Calculated properties

We ran r2SCAN on Nb4Si [Cmcm, No. 63] and found that its conventional cell volume (Z = 4) is 349.8 Å³ and its volume per atom is 17.49 Å³.
We ran r2SCAN on GaBeNS [R3m, No. 160] and found that its cell volume (hexagonal axes) is 151.7 Å³ and its number of atoms in the cell is 12.
When Mn3Fe2Ni5 [P4/mmm] is calculated with PBE, the unit-cell volume (Z = 1) is 120.9 Å³.
We ran PET-MAD-S 1.6+D3(BJ) (machine-learned potential) on GeSn3S5Se3 [Pm] and found that its cell volume V is 278.2 Å³ and its number of formula units Z is 1.
We ran SG4 on ordered IrGa0.5Al0.5 [P4/mmm, No. 123] and found that its unit cell volume (4 atoms) is 54.22 Å³ and its volume per atom is 13.56 Å³.
We ran PET-OMAD-S (machine-learned potential) on ordered Ga0.5Al0.5N [F-43m, No. 216] and found that its unit-cell volume is 699.9 Å³ and its number of atoms in the cell is 64.
We ran PBEsol on ordered Si0.25Ge0.75 [Imm2, No. 44] and found that its cell volume (16 atoms) is 351.8 Å³.
We ran vdW-DF-cx on CdMoTeO6 [P-421m] and found that its unit cell volume is 250.6 Å³, its number of atoms in the cell is 18 and its volume per atom is 13.92 Å³.
When AlZn2Mg2 [P4/mbm, No. 127] is calculated with PET-OMAD-S (machine-learned potential), the unit-cell volume is 179.2 Å³ and the number of formula units Z is 2.
When AgCo2 [I4/mmm, No. 139] is calculated with vdW-DF-cx, the cell volume V is 76.84 Å³ and the number of atoms in the cell is 6.
When TiBeKTe3 [P21/m, No. 11] is calculated with r2SCAN+rVV10, the conventional cell volume is 345.4 Å³, the number of atoms in the cell is 12 and the volume per atom is 28.78 Å³.
When GaScLa2O6 [Fm-3m, No. 225] is calculated with PBE, the unit cell volume is 508.8 Å³ and the number of formula units Z is 4.
When InBr [Cmcm, No. 63] is calculated with r2SCAN+rVV10, the unit cell volume (Z = 4) is 248.9 Å³ and the volume per atom is 31.11 Å³.
When Pb4B2O10S [P21/c, No. 14] is calculated with PBEsol, the unit-cell volume is 992.8 Å³ and the number of atoms in the cell is 68.
We ran r2SCAN on AgAsO3 [R3m, No. 160] and found that its unit cell volume (hexagonal axes) is 214.8 Å³ and its number of formula units Z is 3.
We ran SevenNet-l3i5+D3(BJ) (machine-learned potential) on COS [R3m, No. 160] and found that its unit cell volume (hexagonal axes) is 189.3 Å³, its number of formula units Z is 3 and its volume per atom is 21.03 Å³.
When Al2Co3V [P4/mmm, No. 123] is calculated with HSE06 (remark: doubtful: the cell isn't fully relaxed), the unit cell volume (Z = 1) is 71.47 Å³ and the volume per atom is 11.91 Å³.
When SnPbBi2O6 [R-3, No. 148] is calculated with SevenNet-l3i5 (machine-learned potential), the cell volume (hexagonal axes) is 508.4 Å³ and the number of atoms in the cell is 30.
When VCs2I2Cl4 [Immm, No. 71] is calculated with r2SCAN+U+rVV10, the unit cell volume is 590.8 Å³ and the number of formula units Z is 2.
When In4AlPAs4 [R3m] is calculated with HSE06, the unit cell volume (hexagonal axes) is 802.8 Å³ and the number of atoms in the cell is 30.
When Rb2TlCO3F [P21/m] is calculated with SG4, the unit cell volume (Z = 2) is 308.1 Å³.
We ran r2SCAN on TiB [I41/amd, No. 141] and found that its unit cell volume is 168.9 Å³ and its number of formula units Z is 8.
We ran r2SCAN on FeBSe3 [C2/m, No. 12] and found that its cell volume V (20 atoms) is 387.6 Å³.
When La4PSe3 [I4/mmm, No. 139] is calculated with PBEsol, the unit cell volume is 433.7 Å³ and the number of formula units Z is 2.